Computed values

[r2SCAN] triclinic K5Na3Ta3Nb5O24 [P1]: unit cell volume = 507.6 Å³, number of formula units Z = 1, volume per atom = 12.69 Å³
[PET-OMAD-S (machine-learned potential)] tetragonal ZnLa2N2 [I4/mmm]: unit cell volume (Z = 2) = 177.0 Å³, volume per atom = 17.70 Å³